Crystal, Space group, experiment, Functional, Result
La2RuSi3, Fmmm, -, r²SCAN, unscreened plasma energy of the conduction electrons 2.51 eV; minimum Drude plasma frequency over polarization directions 2.31 eV; lowest plasmon frequency 13.85 eV; opaque-surface solar absorptance α_sol 49 %; visible light transmittance of a 10 nm film 28 %; bandwidth of hyperbolic dispersion 0.00 eV
magnesite (MgCO3), -, formation enthalpy = -1095.8 kJ/mol (298 K), r²SCAN+D3, E_f -2.24 eV per atom
Pd4Pt3In, C2/m, -, r²SCAN, imaginary part of the interband dielectric function at 3 eV 11; imaginary part of the interband dielectric function at 5 eV 5.2
"Fm-3m Li2S(110) on Fd-3m Ge(110), fit 2", -, -, r²SCAN+rVV10 with HSE06 band edges, barrier height for holes going from Li2S to Ge -3.15 eV; barrier height for electrons going from Ge to Li2S 0.499 eV